Simulation summary

Compound  Symmetry  System  Theory  Superconducting temperature by anisotropic Eliashberg theory in r2SCAN, with any correction for spin-orbit coupling [K]
Rh3Cu  R-3m  spin-orbit: if heavy  anisotropic Eliashberg theory in r2SCAN  0.6
C6 Na1  Immm  spin-orbit: if heavy  anisotropic Eliashberg theory in r2SCAN  33.6
S3 Sc4  Cmmm  -  anisotropic Eliashberg theory in r2SCAN  0.3